crystal; space group; case; theory; remark; result
La3Mg2Al7; R-3m; -; r²SCAN; -; D(E_F) 0.37 per eV per atom
BaScO(AsO4); C2/c; -; r²SCAN; -; "average volume of barium atoms by Bader partitioning 23.5 Å3; average volume of scandium atoms by Bader partitioning 8.8 Å3; average volume of arsenic atoms by Bader partitioning 7.8 Å3; average volume of oxygen atoms by Bader partitioning 15.6 Å3"
Sc4Pd3Ge; R-3m; -; r²SCAN; -; "scandium 3d density of states at the Fermi energy per eV per scandium atom 0.78; palladium 4d density of states at the Fermi energy per eV per palladium atom 0.19; germanium 4s density of states at the Fermi energy per eV per germanium atom 0.016; germanium 4p density of states at the Fermi energy per eV per germanium atom 0.26"
Sr2Pt2Au; C2/c; -; r²SCAN; -; "strontium 4d density of states at the Fermi energy per eV per strontium atom 0.20; platinum 5d density of states at the Fermi energy per eV per platinum atom 0.16; gold 5d density of states at the Fermi energy per eV per gold atom 0.069"
C11H15N3O3; P21; -; r2SCAN+rVV10; -; "B/G 2.76; longitudinal wave velocity 3.47 km/s; transverse acoustic velocity 1.72 km/s; mean sound velocity v_m 1.93 km/s; Θ_D 280 K; minimal lattice thermal conductivity (k_min) 0.92 W/(m K)"
HgMoIr2; P4/mmm; -; GGA-PBEsol; -; "C33 328.3 GPa; C44 84.24 GPa; Poisson's ratio (Voigt–Reuss–Hill average) 0.319; polycrystalline longitudinal sound velocity 4.545 km/s; transverse sound velocity v_t of the polycrystalline aggregate 2.344 km/s; Debye temperature (elastic) 312.6 K"
Ag3Sn2Ge3P6; I-43m; (110) surface plane; r²SCAN; -; surface energy σ 0.82 J/m²
Y2CoGe2; C2/m; -; r²SCAN; -; "n(Y 4d) per atom summed over filled states 2.1; occupied Y 4d band centre relative to E_F -2.28 eV; n(Co 3d) per atom summed over filled states 7.9; occupied Co 3d band centre relative to E_F -1.89 eV; n(Ge 4s) per atom summed over filled states 1.4; occupied Ge 4s band centre relative to E_F -8.87 eV"
RbUTaO6; Imma; -; r2SCAN shifted to the HSE06 gap + spin-orbit coupling; -; "refractive index in the long-wavelength limit 1.97; ε_∞ 3.88; RI at 589 nm 2.03; long-wavelength birefringence 0.025; birefringence at a wavelength of 589 nm 0.029; Abbe value 21"
Sr2CrO4; Pnma; -; r2SCAN+U; -; "EFG V_zz (Cr) 0.46 ×10²¹ V/m²; asymmetry parameter of the electric field gradient at Cr 0.41; Cr quadrupolar coupling magnitude 1.67 MHz; highest NQR transition frequency for Cr 0.859 MHz"
RbGaUCl6; P-31c; -; r2SCAN+U; -; "n(Rb 4p) per atom summed over filled states 6.0; occupied Rb 4p band center relative to the valence band maximum -9.93 eV; n(Ga 4s) per atom summed over filled states 2.0; occupied Ga 4s band center relative to the valence band maximum -2.60 eV; n(Ga 4p) per atom summed over filled states 0.7; n(U 6d) per atom summed over filled states 2.1"
CaAu11Si; C2/m; -; r²SCAN; -; "calcium 3d density of states at the Fermi energy per eV per calcium atom 0.27; gold 5d density of states at the Fermi energy per eV per gold atom 0.087; silicon 3p density of states at the Fermi energy per eV per silicon atom 0.50"
Mn4GeC2As; P-6m2; -; HSEsol; -; net spin moment 1.54 μB/atom
Cu2HgSnTe2S2; C2; electrons; r2SCAN + spin-orbit coupling; The undoped crystal's own electrons and holes change the coefficient by 10 μV/K or more up to 10¹⁸ per cm³ at 300 K, up to 10¹⁹ at 600 K and up to 10²⁰ at 900 K, and the second set's often at heavier doping and lower temperature too. Those values hang on the gap, and on giving electrons and holes the same relaxation time. r2SCAN usually makes a gap too narrow. HSE06 gives these bands a gap of 0.51 eV; "max. power factor/τ (Seebeck magnitude ≥ 100 μV/K, T = 300 K) 3.1 ×10¹⁰ W/(m K² s); max. power factor/τ (Seebeck magnitude ≥ 100 μV/K, T = 600 K) 12 ×10¹⁰ W/(m K² s)"
ThVB4; Cmmm; -; r²SCAN; -; "imaginary part of the dielectric constant due to interband transitions at 0.5 eV 39; imaginary part of the dielectric constant due to interband transitions at 0.75 eV 36; imaginary part of the dielectric constant due to interband transitions at 1 eV 24; imaginary part of the dielectric constant due to interband transitions at 1.25 eV 25; imaginary part of the dielectric constant due to interband transitions at 1.5 eV 18; imaginary part of the dielectric constant due to interband transitions at 2 eV 15"
NiRhO4; P2/m; -; HSE; -; "maximum absolute site-projected moment within Ni spheres 0.83 μB; maximum absolute site-projected moment within Rh spheres 0.71 μB; maximum absolute site-projected moment within O spheres 0.26 μB"